When monoclinic La2GeS5 in P21/c, monoclinic is calculated with r2SCAN+rVV10, the stiffness matrix element C11 is 89.0 GPa, the stiffness matrix element C12 is 49.4 GPa, the stiffness matrix element C13 is 37.5 GPa, the stiffness matrix element C22 is 96.9 GPa, the stiffness matrix element C23 is 43.2 GPa and the stiffness matrix element C33 is 98.2 GPa.
We ran r2SCAN on rhombohedral ZnPt2La in R-3m, rhombohedral and found that its stiffness matrix element C11 is 174 GPa, its stiffness matrix element C12 is 82.6 GPa, its stiffness matrix element C13 is 82.8 GPa, its stiffness matrix element C33 is 136 GPa, its stiffness matrix element C44 is 34.1 GPa and its stiffness matrix element C14 is 3.2 GPa.
When α-Zr2O9P2 is calculated with r2SCAN, the stiffness matrix element C44 is 31.0 GPa, the stiffness matrix element C55 is 58.4 GPa, the stiffness matrix element C66 is 32.8 GPa, the stiffness matrix element C15 is 19.9 GPa, the stiffness matrix element C25 is -9.1 GPa and the stiffness matrix element C35 is 36.8 GPa.
When triclinic Ti4Rb2H3F21 in P-1, triclinic is calculated with r2SCAN, the stiffness matrix element C11 is 22.5 GPa, the stiffness matrix element C12 is 6.1 GPa, the stiffness matrix element C13 is 9.3 GPa, the stiffness matrix element C22 is 31.6 GPa, the stiffness matrix element C23 is 7.9 GPa and the stiffness matrix element C33 is 20.5 GPa.
When monoclinic AgSrSbTe3 in P21/m, monoclinic is calculated with r2SCAN+rVV10, the stiffness matrix element C44 is 16.4 GPa, the stiffness matrix element C55 is 14.8 GPa, the stiffness matrix element C66 is 33.9 GPa, the stiffness matrix element C15 is -3.0 GPa, the stiffness matrix element C25 is -0.8 GPa and the stiffness matrix element C35 is -0.2 GPa.
We ran r2SCAN on rhombohedral Mg2BiYO6 in R3, rhombohedral and found that its stiffness matrix element C15 is -9.5 GPa.
When orthorhombic SnVSb in Fmmm, orthorhombic is calculated with r2SCAN, the stiffness matrix element C11 is 127 GPa, the stiffness matrix element C12 is 45.7 GPa, the stiffness matrix element C13 is 33.9 GPa, the stiffness matrix element C22 is 187 GPa, the stiffness matrix element C23 is 40.2 GPa and the stiffness matrix element C33 is 169 GPa.
We ran r2SCAN on Ta2CrFe in Fm-3m and found that its stiffness matrix element C11 is 447 GPa, its stiffness matrix element C12 is 125 GPa and its stiffness matrix element C44 is 86.4 GPa.
We ran r2SCAN on monoclinic GaFe3Mn in P21/m, monoclinic and found that its stiffness matrix element C44 is 35.4 GPa, its stiffness matrix element C55 is 72.4 GPa, its stiffness matrix element C66 is 88.2 GPa, its stiffness matrix element C15 is -58.8 GPa, its stiffness matrix element C25 is 33.7 GPa and its stiffness matrix element C35 is 21.0 GPa.
When orthorhombic Cu3Er2TlS5 in Cmcm, orthorhombic is calculated with r2SCAN, the stiffness matrix element C11 is 137 GPa, the stiffness matrix element C12 is 51.1 GPa, the stiffness matrix element C13 is 23.1 GPa, the stiffness matrix element C22 is 110 GPa, the stiffness matrix element C23 is 35.4 GPa and the stiffness matrix element C33 is 123 GPa.
We ran r2SCAN+U on Ca2Fe3Sb(PO4)6 in R3 and found that its stiffness matrix element C11 is 176 GPa, its stiffness matrix element C12 is 55.4 GPa, its stiffness matrix element C13 is 79.7 GPa, its stiffness matrix element C33 is 198 GPa, its stiffness matrix element C44 is 55.0 GPa and its stiffness matrix element C14 is -2.9 GPa.
We ran r2SCAN on monoclinic PdZrSi3 in P2/m, monoclinic and found that its stiffness matrix element C44 is 88.3 GPa, its stiffness matrix element C55 is 78.3 GPa, its stiffness matrix element C66 is 69.1 GPa, its stiffness matrix element C15 is -21.7 GPa, its stiffness matrix element C25 is 11.8 GPa and its stiffness matrix element C35 is -11.8 GPa.
We ran r2SCAN+rVV10 on tetragonal La5PS4 in I4/mmm, tetragonal and found that its stiffness matrix element C11 is 144 GPa, its stiffness matrix element C12 is 86.2 GPa, its stiffness matrix element C13 is 26.3 GPa, its stiffness matrix element C33 is 205 GPa, its stiffness matrix element C44 is 27.1 GPa and its stiffness matrix element C66 is 90.5 GPa.
When orthorhombic Pt3Rh3Ta2 in Pmmm, orthorhombic is calculated with r2SCAN, the stiffness matrix element C44 is 170 GPa, the stiffness matrix element C55 is 171 GPa and the stiffness matrix element C66 is 167 GPa.
We ran r2SCAN on hexagonal Ir3Rh3W2 in P-6m2, hexagonal and found that its stiffness matrix element C11 is 599 GPa, its stiffness matrix element C12 is 208 GPa, its stiffness matrix element C13 is 221 GPa, its stiffness matrix element C33 is 639 GPa and its stiffness matrix element C44 is 154 GPa.
When orthorhombic NiDyC2 in Amm2, orthorhombic is calculated with r2SCAN, the stiffness matrix element C44 is 142 GPa, the stiffness matrix element C55 is 97.1 GPa and the stiffness matrix element C66 is 88.3 GPa.